First-principles data

| compound | symmetry | case | experiment | method | remark | result |
|---|---|---|---|---|---|---|
| Y9C4OI8 | Pmmn | - | - | r2SCAN+rVV10, from the Fermi surface | - | mean plasma frequency 1.24 eV |
| calcite-type ScBO3 | - | at p = 4.5 GPa | - | DFT-LDA | - | mean electron mass 1.35 m_e |
| monoclinic UO2F | P2_1/m | - | - | r2SCAN+rVV10 | - | bulk modulus 138 GPa |
| tetragonal TiIrCoAl | P4mm | - | - | SevenNet-0 (machine-learned potential) | - | shear modulus (Hill average) 51.35 GPa; Young's modulus (Hill average) 142.6 GPa; elastic constant C11 251.2 GPa; elastic constant C12 195.9 GPa; elastic constant C13 193.2 GPa; elastic constant C33 247.0 GPa |
| rhombohedral ScCrO3 | R3c | - | - | DFT (PBE) | - | net moment 0.00 μB/atom |
| orthorhombic U2O5 | Cmcm | - | U2O5 (β, hexagonal): density = 10.76 g/cm³ | r2SCAN+U | - | density 9.81 g/cm³; energy above competing phases 81 meV/atom |
| hexagonal RuCu | P-6m2 | - | - | DFT (PBEsol) | - | volume 12.6 Å³/atom |
| Sc2O3 | R-3c | (0001) surface, 7.1 Å film | - | DFT (PBE) | doubtful: it includes the strain energy of another functional's geometry | surface energy 1.29 J/m2 |